Computed values

1. A15 PtV3 in Pm-3n: SevenNet-l3i5 (machine-learned potential) cell volume 111.7 Å³, number of formula units Z 2
2. Mo3NbSe8 in P-6m2: HSE06+D3(BJ) cell volume 230.2 Å³, number of formula units Z 1